First-principles data

According to DFT-r2SCAN, Sr3Ir2In3 [C2/m] has a bare conduction-electron plasma energy Ep of 3.29 eV, a lowest principal unscreened plasma frequency of 2.01 eV, a position of the lowest plasmon resonance of 11.13 eV, a plasmonic FOM (−Re ε/Im ε) at 633 nm of 0.33, a solar energy absorption of an opaque layer of 43 % and a daylight transmittance of a 10 nm film of 40 %.

According to DFT (LDA), Rb2LiTlI4 [P2/m, monoclinic] has a lowest optical phonon frequency at Γ (imaginary shown as negative) of -44.62 cm-1, a one-third of the trace of the high-frequency dielectric tensor of 4.037 and an isotropically averaged refractive index n(λ → ∞) of 2.009.

At the DFT-r2SCAN level, Na2PtH2F8 [C2/m, monoclinic] shows an electron band mass of 7.50 m_0.

Measurements on KCl (Fm-3m) find a static permittivity of 4.68 (NaCl structure). At the r2SCAN+rVV10 level, rock-salt KCl [Fm-3m] shows a static k value of 4.

According to DFT-r2SCAN, MnFe2AuN [P4/mmm, tetragonal] has a zz component of the Mn electric-field-gradient tensor in its principal axis system of -3.13 ×10²¹ V/m², a ηQ(Mn) of 0.00, a magnitude of the Mn quadrupole coupling constant of 24.9 MHz, a maximum manganese nuclear quadrupole resonance (NQR) frequency of 7.48 MHz and a zz component of the Fe electric-field-gradient tensor in its principal axis system of -2.07 ×10²¹ V/m².

According to DFT-r2SCAN, Y3Ir2Ge6 [Immm] has a net magnetic moment μ of 0.0 μB/atom.

At the QSGW level, ZrSnO4 [Cmmm] (at 8 GPa) shows a calculated electronic band gap of 5.4 eV.

According to DFT-HSE06, a Cd2SnAs4(0 0 1) slab [Pnma, orthorhombic] (terminated by 2 As over 2 Cd, from the bulk band edges) has a surface ionization potential of 4.9 eV.